{"compound": "NbTi5", "space_group": "P6/mmm, hexagonal", "method": "DFT-PBEsol", "density of states within about 0.2 eV of the Fermi level [states/eV per atom]": 1.182}
{"compound": "ZnSeO3·H2O", "space_group": "P21/c, monoclinic", "method": "r²SCAN+rVV10", "mean Bader charge (Zn) [e]": 1.42, "mean Bader charge (H) [e]": 0.63, "mean Bader charge (Se) [e]": 2.05, "mean Bader charge (O) [e]": -1.18}
{"compound": "RbVF4·2H2O", "space_group": "C2/c, monoclinic", "method": "r²SCAN+U", "field gradient Vzz (Rb) [×10²¹ V/m²]": 4.07, "field gradient's asymmetry (Rb)": 0.32, "quadrupole coupling size (Rb) [MHz]": 13.1, "highest NQR line (Rb) [MHz]": 6.68, "field gradient Vzz (V) [×10²¹ V/m²]": -8.42, "field gradient's asymmetry (V)": 0.06}
{"compound": "BiCsMn", "space_group": "P4/nmm, tetragonal", "method": "r²SCAN+rVV10", "field gradient Vzz (Cs) [×10²¹ V/m²]": -0.24, "field gradient's asymmetry (Cs)": 0.00, "quadrupole coupling size (Cs) [MHz]": 0.020, "highest NQR line (Cs) [MHz]": 0.004, "field gradient Vzz (Mn) [×10²¹ V/m²]": 1.53, "field gradient's asymmetry (Mn)": 0.00}